P63/mmc BaAgP (10-10)/Fm-3m BaO (100) by r2SCAN+rVV10 => work of separation 0.61 J/m², shortest distance across 2.28 Å, interface dipole 1.54 eV
F6NbV (P-1) by r2SCAN+U => energy of formation -3.2 eV per atom
ClH2LuS2 (P21/m) by DFT-PBEsol => energy of formation -1.2 eV per atom
CdPbS2 (R3m) by DFT-PBEsol => lowest optical phonon at the zone centre (negative if imaginary) -25.05 cm⁻¹
In2O6Te (P321), V_O defect, 6g (0.13, 0.59, 0.27), in the defect's most favourable growth limit by r2SCAN with HSE06 band edges (remark: further charges may be stable) => formation energy with Fermi level in mid gap 0.55 eV
Ba2MgSi2O7 (P-421m), neutral Mg vacancy, Mg-rich by DFT (r2SCAN) => change of net moment 0.0 μB
P4/mbm Hf3Ge2 (110)/P63/mmc GaSe (0001) by r2SCAN+rVV10 (remark: this method failed a lab check: work of separation) => work of separation 1.29 J/m²
Rh6ZnZr5 (Immm) by DFT (r2SCAN) => states at the Fermi level per eV per atom of its element (Zr 4d) 0.73, states at the Fermi level per eV per atom of its element (Rh 4d) 0.57, states at the Fermi level per eV per atom of its element (Zn 3d) 0.007
Ca3Ag(CO3)4 (C2) by DFT (r2SCAN) (remark: has imaginary modes) => most imaginary phonon frequency -114 cm-1
Ga5In3S3Se5 (P3m1), neutral S_Se defect (site 2 of 5), periodic cell with 64 atoms by PBEsol+D3(BJ) => calculated widest gap near the Fermi level 0.714 eV, calculated gap between filled and empty levels 0.714 eV
V2RuPt (Cmmm) by DFT (r2SCAN) => nearest neighbours (V–Ru) 2.52 Å, nearest neighbours (V–V) 2.57 Å, nearest neighbours (V–Pt) 2.65 Å
Ag2FeGeSe4 (Pmn21), T/K = 300 by DFT (r2SCAN) => lattice thermal conductivity 0.92 W/(m K), isotopically pure lattice thermal conductivity 0.93 W/(m K), lattice thermal conductivity in 100 nm grains 0.64 W/(m K), lattice thermal diffusivity 0.58 mm²/s, isochoric heat capacity 1.60 MJ/(m³ K), heat capacity weighted anharmonic linewidth percent of frequency 4.7